DFT results

Q: What does DFT-r2SCAN give for KCa6O6(O2) (P21/m)?
A: The cell volume V (Z = 4) is 861.0 Å³ and the volume per atom is 14.35 Å³.

Task: estimate the DFT-PBE result for K2MgPbO4 (F-43m).
Answer: cell volume V 756.6 Å³ and number of atoms in the cell 32

Q: What does DFT-PBEsol give for Sn3GeSi2 (Imm2)?
A: The cell volume V is 329.0 Å³ and the number of formula units Z is 2.

Q: What does DFT-r2SCAN give for Ta₂TiSiC₄ (No. 156)?
A: The cell volume V is 103.5 Å³, the number of formula units Z is 1 and the volume per atom is 12.93 Å³.

Task: estimate the DFT-r2SCAN result for Lu₅Ni₂Bi (No. 140).
Answer: cell volume V (32 atoms) 741.8 Å³

Q: What does PET-OMAD-S (machine-learned potential) give for LaY (No. 194)?
A: The cell volume V (Z = 2) is 130.6 Å³.

Q: What does SOGGA11 give for Rh2AgIn3 (P4/mmm)?
A: The cell volume V (Z = 1) is 112.0 Å³.

Q: What does DFT-r2SCAN give for CsCu₂VTe₄ (No. 28)?
A: The cell volume V is 570.7 Å³ and the number of formula units Z is 2.

Q: What does DFT-r2SCAN give for SmNiSi (No. 109)?
A: The cell volume V is 232.1 Å³, the number of atoms in the cell is 12 and the volume per atom is 19.34 Å³.

Q: What does DFT-HSE06 give for NaHS (No. 11)?
A: The cell volume V (Z = 2) is 103.9 Å³.

Q: What does MACE-MPA-0 (machine-learned potential) give for RbScTe2 (P63/mmc)?
A: The cell volume V is 278.4 Å³ and the number of formula units Z is 2.

Task: estimate the PET-OMAD-S (machine-learned potential) result for GaB₄AsP₃Sb (No. 1).
Answer: cell volume V (Z = 1) 144.9 Å³

Task: estimate the DFT-PBE result for rock-salt ZrN.
Answer: cell volume V (8 atoms) 97.94 Å³

Task: estimate the DFT-r2SCAN result for Mg₂PdSn₂ (No. 12).
Answer: cell volume V (20 atoms) 439.0 Å³

Q: What does DFT-r2SCAN give for SrZn2GaGe (Imm2)?
A: The cell volume V (10 atoms) is 201.1 Å³.

Task: estimate the DFT-r2SCAN result for HfVCSi (No. 123).
Answer: cell volume V (Z = 1) 56.57 Å³